formula; symmetry; case; method; remark; workfunction [eV]
CsKPt2O4; Amm2, No. 38; (010) face, 5.1 Å film; DFT-PBEsol; doubtful; 3.02
CaCo2As2; I4/mmm, No. 139; (001) face; DFT-r2SCAN; -; 1.92
MoAs2; Cmc2_1, No. 36; (010) face, 11.7 Å film; DFT-HSE06; -; 4.85
ScPo; P6_3/mmc, No. 194; (10-10) face; DFT-PBEsol; -; 3.59
Mn4FeGe3; P-31m, No. 162; (2-1-12) face; DFT-r2SCAN; -; 4.30
Si5C3; P3m1; (11-20) surface, 7.9 Å film; DFT-r2SCAN; -; 4.90
La4Pd2Sn5; C2/m, No. 12; (110) face, 12.9 Å film; DFT-PBEsol; -; 3.89
YPt2Si; Pnma, No. 62; (101) face; DFT-r2SCAN; -; 3.05
Hf2ReRh; Fm-3m, No. 225; (111) face; DFT-r2SCAN; -; 3.74
Mo6IrSi; Pm-3, No. 200; (211) face; DFT-PBEsol; -; 4.38
CoGa5; I4/mcm, No. 140; (110) face, Ga termination above CoGa; DFT-r2SCAN; -; 4.22
Ti2MoAu; Fm-3m, No. 225; (110) face, 6.7 Å film; r²SCAN+SOC; -; 4.45
CaSc3Rh4; R-3m; (10-11) surface, ending in Rh over Sc and Rh; DFT-r2SCAN; -; 3.63
Fe3Ni; R-3m, No. 166; (0001) face, 6.5 Å film; DFT-r2SCAN; -; 3.85
BaCaAg2Sb2; P-3m1, No. 164; (10-12) face, Sb termination above Ag; r²SCAN+rVV10; -; 3.43
CoPd; Cmcm; (001) surface, ending in CoPd over CoPd; DFT-r2SCAN; -; 4.67
Ti2Pt; I4/mmm; (101) surface; DFT-r2SCAN; -; 3.15
ScRh6P4; P-6, No. 174; (10-10) face, a half layer of Rh termination above Rh and P; DFT-r2SCAN; -; 4.35
Y2Mn2B2C; C2/m, No. 12; (100) face, a half layer of C termination above Y; DFT-r2SCAN; -; 3.05
Ta3Ru8Al3Sn2; Pm-3m, No. 221; (211) face; r²SCAN+rVV10; -; 4.46
GdCoAl4; Pmma, No. 51; (012) face; DFT-r2SCAN; -; 4.20
NbReSi; Ima2, No. 46; (011) face, 2 Nb termination above 2 Si; DFT-r2SCAN; -; 4.32
LiSiB6; Cmce, No. 64; (010) face; DFT-r2SCAN; -; 4.60
Y3GaS; Cmcm, No. 63; (100) face, Y3GaS termination above Y3GaS; r²SCAN+rVV10; -; 3.14